Crystal & Space group & Method & Remark & Formation energy [eV per atom] & observed \\
\hline
LiAlSi$_{2}$O$_{6}$ & C2/c, monoclinic & MS2 & - & -2.85 & formation enthalpy = -3053.5 kJ/mol, or -3.1647 eV/atom (α-spodumene, 298.15 K) \\
La$_{3}$Pt$_{7}$Cu$_{2}$ & R-3m, rhombohedral & r2SCAN & - & -0.95 & - \\
Ti$_{6}$RhNi & Pm-3, cubic & r2SCAN+rVV10 & - & -0.31 & - \\
PdPt$_{2}$Bi$_{2}$ & R-3m, rhombohedral & PET-OMat-S (machine-learned potential) & - & -0.21 & - \\
La$_{6}$AuSn$_{2}$ & P-62m, hexagonal & r2SCAN & - & -0.70 & - \\
Er$_{2}$Re$_{3}$Si$_{5}$ & P4/mnc, tetragonal & r2SCAN & - & -0.63 & - \\
Pt$_{3}$RhAl$_{4}$ & Im-3m, cubic & MACE-MPA-0 (machine-learned potential) & - & -0.97 & - \\
CoRh2Ga8 & C2/m & r2SCAN & - & -0.31 & - \\
Y7IrBr12 & R-3 & r2SCAN+rVV10 & - & -1.87 & - \\
Zr3As2 & Pnma & r2SCAN & - & -1.20 & - \\
Ti$_{3}$O$_{3}$N$_{2}$ & Cmcm, orthorhombic & r2SCAN & - & -2.60 & - \\
Cu$_{2}$NiO$_{3}$ & Pmmn, orthorhombic & r2SCAN+U & - & -0.92 & - \\
Ti2Ru4Ni2B & I4/mmm & RPA@r2SCAN & doubtful: it includes the strain energy of another functional's geometry & -0.38 & - \\
Zr$_{3}$In & Pm-3n, cubic & LDA & doubtful: it includes the strain energy of another functional's geometry & -0.28 & - \\
Tl2YBiSe4 & P2/m & r2SCAN+rVV10 & - & -1.05 & - \\
Hf$_{2}$OBr$_{5}$ & I4/mmm, tetragonal & PBEsol & - & -1.67 & - \\
Ag$_{6}$IrBr$_{12}$ & R-3, rhombohedral & r2SCAN+rVV10 & - & -0.35 & - \\
Sc2Co3Ge & P63/mmc & r2SCAN & - & -0.47 & - \\
Rb2NaCuBr5 & Cmc21 & r2SCAN+U+rVV10 & - & -1.38 & - \\
Al2SbAs & Cmmm & PBEsol & - & -0.19 & - \\
ScMn$_{4}$P$_{2}$ & P4$_{2}$/mnm, tetragonal & r2SCAN & - & -0.70 & - \\
Ra2Mg(BO3)2 & R-3m & r2SCAN & - & -2.93 & - \\
Y$_{5}$Ir$_{4}$Si$_{10}$ & P4/mbm, tetragonal & r2SCAN & - & -0.95 & - \\
CsNaSiS$_{3}$ & P-1, triclinic & r2SCAN+rVV10 & - & -1.26 & - \\
Rb$_{2}$PuI$_{4}$Br$_{2}$ & C2/m, monoclinic & r2SCAN+U & - & -1.56 & - \\
Ruddlesden–Popper Sr$_{3}$Ti$_{2}$O$_{7}$ & - & r2SCAN+U+rVV10 & - & -3.43 & - \\
Mg$_{2}$CdCl$_{6}$ & C2/m, monoclinic & r2SCAN+rVV10 & - & -1.96 & - \\
TaVPt$_{8}$ & Cmmm, orthorhombic & PET-OMAD-S (machine-learned potential) & - & -0.35 & - \\
AsP2O7 & P1 & r2SCAN & - & -1.91 & - \\
Ba$_{5}$In & P4/mmm, tetragonal & rev-vdW-DF2 & doubtful: it includes the strain energy of another functional's geometry & -0.13 & - \\
In$_{4}$PAsSb$_{2}$ & R3m, rhombohedral & LDA & - & -0.12 & - \\
Al3In2As2Sb3 & Cm & PET-OMat-S (machine-learned potential) & - & -0.21 & - \\